First-principles data

Formula & Space group & Case & Theory & Remark & Result \\
\hline
rhombohedral Bi2Ge2Te5 & R3m & free carriers (electrons) & HSE06 + SOC & - & Seebeck coefficient at 600 K (doping 1e+19 per cm³) 0 μV/K; Seebeck coefficient at 600 K (doping 1e+20 per cm³) -67 μV/K; Seebeck coefficient at 600 K (doping 1e+21 per cm³) -79 μV/K \\
Al2GeTe & I-42d & - & r2SCAN+rVV10 & - & calculated band gap 1.30 eV \\
monoclinic Sr2ZnBiN & P21/m & at 300 K & r2SCAN+rVV10 & - & frequency below which heat is carried in 100 nm grains (50%) 46 cm-1; frequency below which heat is carried in 100 nm grains (90%) 109 cm-1 \\
Sc2ZrN2 & Immm & - & DFT (r2SCAN) & - & absorption of a small sphere in water (400 to 700 nm) 26 μm²/μm³; absorption of a small sphere in water (700 to 1350 nm) 8.2 μm²/μm³ \\
orthorhombic AuAlTe2 & Pccm & free carriers (electrons) & r2SCAN + SOC & - & Seebeck coefficient at 900 K (doping 1e+18 per cm³) -508 μV/K; Seebeck coefficient at 900 K (doping 1e+19 per cm³) -315 μV/K; Seebeck coefficient at 900 K (doping 1e+20 per cm³) -145 μV/K \\
tetragonal Ca2AgIn5 & I4/mmm & neutral native In interstitial (In_i), 32-atom cell & DFT (PBEsol) & - & density of states within about 0.4 eV of the Fermi level 0.423 states/eV per atom \\
triclinic C10H10Cl2HgN6O2 & P-1 & at 1 GPa & DD-RSH-CAM & - & calculated band gap 5.53 eV \\
Heusler MnCo2Sn & - & - & hybrid DFT (HSE06) & doubtful & lowest optical phonon at the zone centre (negative if imaginary) 152.4 cm⁻¹ \\
monoclinic TlCoTc2O8 & C2/m & - & r2SCAN+U & - & magnetic moment 0.17 μB per atom \\
tetragonal CrRh3Ir12 & P4/mmm & - & DFT (r2SCAN) & - & mean Bader charge (Cr) 1.15 e; mean Bader charge (Rh) 0.16 e; mean Bader charge (Ir) -0.14 e \\
triclinic C24H46Cl2P2Pd & P-1 & - & r2SCAN+rVV10 & - & electron mass (at 15° from the normal to the ac plane) 1.2 m_e; electron mass (at 12° from a) 1.4 m_e \\
monoclinic LaCuZnFeO6 & Pc & - & r2SCAN+U & - & electron density of states mass 1.6 m_e; effective density of conduction states at 300 K 5.1e+19 per cm³; distance to the next conduction band of its spin 0.03 eV; hole mass 5.5 m_e; hole density of states mass 10 m_e; effective density of valence states at 300 K 8.2e+20 per cm³ \\
monoclinic C8H8N4O2S & Cc & - & r2SCAN+rVV10 & - & hole mass (along b) 0.89 m_e \\
Y8As3NSe4 & R-3m & - & DFT (r2SCAN) & - & mean interband ε2 from 800 to 2500 nm 9.2 \\
rhombohedral BaPd2PtIn4 & R-3m & - & DFT (r2SCAN) & - & mean Bader basin volume (Ba) 30.9 Å³; mean Bader basin volume (Pd) 22.9 Å³; mean Bader basin volume (Pt) 21.3 Å³; mean Bader basin volume (In) 22.5 Å³ \\
Tl2InGaTe4 & I-42m & - & r2SCAN+rVV10 & - & volume 31.8 Å³ per atom \\